Computed values

Crystal	Space group	Functional	Bulk modulus [GPa]
SrCo2Ga5	#71	DFT-r2SCAN	63
FeAl2Ge	#136	DFT-r2SCAN	116